## hexagonal Hf3Ni2Cu4 (space group P-62m)
r2SCAN results
shear modulus μ: 55.0 GPa
Young's modulus E: 148 GPa
Poisson's ratio: 0.35
volumetric mass density: 11.5 g cm⁻³
bulk modulus B: 160 GPa
universal elastic anisotropy index: 0.45

## trigonal nickel(II) iodate (Ni(IO3)2) (space group P3)
r2SCAN+U results
shear modulus μ: 26 GPa
Young's modulus E: 63 GPa